Computed values

B2 NiGa (Pm$\bar{3}$m, cubic)
functional: r2SCAN
heat capacity at 50 K and constant volume: 14.6 J/(mol K)
heat capacity at 100 K and constant volume: 32.8 J/(mol K)
heat capacity at 200 K and constant volume: 44.4 J/(mol K)
heat capacity at 298 K and constant volume: 47.2 J/(mol K)
heat capacity at 600 K and constant volume: 49.2 J/(mol K)
heat capacity at 1000 K and constant volume: 49.6 J/(mol K)

L12 ScAl$_3$
functional: r2SCAN
heat capacity at 50 K and constant volume: 7.6 J/(mol K)
heat capacity at 100 K and constant volume: 39.6 J/(mol K)
heat capacity at 200 K and constant volume: 76.4 J/(mol K)
heat capacity at 298 K and constant volume: 88.0 J/(mol K)
heat capacity at 600 K and constant volume: 96.8 J/(mol K)
heat capacity at 1000 K and constant volume: 98.8 J/(mol K)

Rb$_2$K$_2$BeAs$_2$ (R$\bar{3}$m, rhombohedral)
functional: r2SCAN+rVV10
heat capacity at 50 K and constant volume: 92.4 J/(mol K)
heat capacity at 100 K and constant volume: 132.3 J/(mol K)
heat capacity at 200 K and constant volume: 155.4 J/(mol K)
heat capacity at 298 K and constant volume: 163.8 J/(mol K)
heat capacity at 600 K and constant volume: 170.8 J/(mol K)
heat capacity at 1000 K and constant volume: 172.9 J/(mol K)

Gd2BiO2 (I4/mmm)
functional: r2SCAN
heat capacity at 50 K and constant volume: 40.5 J/(mol K)
heat capacity at 100 K and constant volume: 66.5 J/(mol K)
heat capacity at 200 K and constant volume: 95.0 J/(mol K)
heat capacity at 298 K and constant volume: 108.5 J/(mol K)
heat capacity at 600 K and constant volume: 120.0 J/(mol K)
heat capacity at 1000 K and constant volume: 123.0 J/(mol K)

GdVO$_4$ (I4$_1$/a, tetragonal)
functional: r2SCAN
heat capacity at 50 K and constant volume: 17.4 J/(mol K)
heat capacity at 100 K and constant volume: 49.2 J/(mol K)
heat capacity at 200 K and constant volume: 90.0 J/(mol K)
heat capacity at 298 K and constant volume: 111.6 J/(mol K)
heat capacity at 600 K and constant volume: 136.8 J/(mol K)
heat capacity at 1000 K and constant volume: 144.6 J/(mol K)
experiment: GdVO4 (zircon type, I41/amd): heat capacity = 136.27 J/(mol K) (single crystal, 330 K, Nd-doped)

Sn$_3$O$_4$ (P2$_1$/c, monoclinic)
functional: r2SCAN+rVV10
heat capacity at 50 K and constant volume: 31.5 J/(mol K)
heat capacity at 100 K and constant volume: 68.6 J/(mol K)
heat capacity at 200 K and constant volume: 114.8 J/(mol K)
heat capacity at 298 K and constant volume: 138.6 J/(mol K)
heat capacity at 600 K and constant volume: 163.8 J/(mol K)
heat capacity at 1000 K and constant volume: 170.1 J/(mol K)

KBa3NbO6 (R-3c)
functional: r2SCAN
heat capacity at 50 K and constant volume: 62 J/(mol K)
heat capacity at 100 K and constant volume: 128 J/(mol K)
heat capacity at 200 K and constant volume: 204 J/(mol K)
heat capacity at 298 K and constant volume: 235 J/(mol K)
heat capacity at 600 K and constant volume: 263 J/(mol K)
heat capacity at 1000 K and constant volume: 271 J/(mol K)

cubic spinel CdCr$_2$O$_4$
functional: r2SCAN+U
heat capacity at 50 K and constant volume: 14.7 J/(mol K)
heat capacity at 100 K and constant volume: 42.7 J/(mol K)
heat capacity at 200 K and constant volume: 97.3 J/(mol K)
heat capacity at 298 K and constant volume: 128.8 J/(mol K)
heat capacity at 600 K and constant volume: 161.0 J/(mol K)
heat capacity at 1000 K and constant volume: 169.4 J/(mol K)